DFT results

formula, space group, theory, imaginary dielectric function ε2 (interband only) at 0.5 eV, imaginary dielectric function ε2 (interband only) at 0.75 eV, imaginary dielectric function ε2 (interband only) at 1 eV, imaginary dielectric function ε2 (interband only) at 1.25 eV, imaginary dielectric function ε2 (interband only) at 1.5 eV, imaginary dielectric function ε2 (interband only) at 2 eV
CuSe2Te2, C2/c, r²SCAN+rVV10, 60, 25, 17, 13, 16, 11